Simulation summary

Sr4Au3Sb [I4/mmm] by HSE12s+SOC → volume of the conventional unit cell 473.3 Å³, number of formula units Z 2
Mo2SCl2 [No. 63] by r2SCAN+rVV10 → volume of the conventional unit cell 1277 Å³, number of atoms in the cell 60, volume per atom 21.28 Å³
cubic inverse perovskite Ca3GeO by r2SCAN → volume of the conventional unit cell 104.8 Å³, number of formula units Z 1, volume per atom 20.97 Å³
VSn2 [No. 181] by PBE → volume of the conventional unit cell (9 atoms) 179.4 Å³
Al4TeSe2S [No. 160] by LDA → volume of the conventional unit cell (hexagonal axes) 594.0 Å³, number of formula units Z 3
TaWCo6 [No. 123] by PET-OMat-S (machine-learned potential) → volume of the conventional unit cell 94.45 Å³, number of atoms in the cell 8
KTaN2 [No. 194] by r2SCAN+rVV10 → volume of the conventional unit cell (8 atoms) 108.2 Å³
Ta4P4Te3Se [No. 5] by SG4 → volume of the conventional unit cell (24 atoms) 442.6 Å³, volume per atom 18.44 Å³
MoAs [No. 109] by LDA → volume of the conventional unit cell (Z = 4) 125.2 Å³
TiTaO4 [No. 119] by PBEsol → volume of the conventional unit cell 146.8 Å³, number of atoms in the cell 12
Hf4Ru7As6 [No. 229] by r2SCAN → volume of the conventional unit cell (Z = 2) 532.1 Å³, volume per atom 15.65 Å³
α-GaAsO4 [No. 152] by HSE06 → volume of the conventional unit cell (Z = 3) 257.6 Å³